* Ta2CrFe (Fm-3m), (001)-plane biaxial strain: +3%: DFT (PBEsol) lowest zone-centre optic mode frequency (negative when imaginary) 147.9 cm^-1
* Mo3WN4 (P-6m2), +0.8% uniaxial strain along [11-20]: r2SCAN meta-GGA lowest zone-centre optic mode frequency (negative when imaginary) 116.8 cm^-1